Simulation summary

tetragonal BaCaPd2O5 (#125) was studied in DFT (r2SCAN), where its cell volume V (18 atoms) equals 243.7 Å³ and its volume per atom equals 13.54 Å³.
cubic Cs2TlRhCl6 (#225) was studied in revM06, where its cell volume V (Z = 4) equals 1232 Å³.
rhombohedral NiV2F12 (#148) was studied in optB86b-vdW, where its volume of the conventional unit cell (hexagonal axes, 45 atoms) equals 553.5 Å³.
Within PET-OMat-S (machine-learned potential), rhombohedral MnZrO3 (#161) is found to have a unit cell volume (hexagonal axes, Z = 6) of 376.4 Å³.